Q: What does rev-vdW-DF2 give for Mo2WSe6 (C2/m)?
A: The unit-cell volume is 385.9 Å³ and the number of formula units Z is 2.

Q: What does r2SCAN+SOC give for ZrZnAg$_{2}$ (I-4m2)?
A: The unit-cell volume (Z = 2) is 139.6 Å³.

Q: What does r2SCAN-L give for hexagonal Laves phase CaMg$_{2}$?
A: The unit-cell volume (Z = 4) is 327.8 Å³.

Q: What does PET-OMAD-S (machine-learned potential) give for titanium monosilicide (Cmmm)?
A: The unit-cell volume (Z = 2) is 56.40 Å³ and the volume per atom is 14.10 Å³.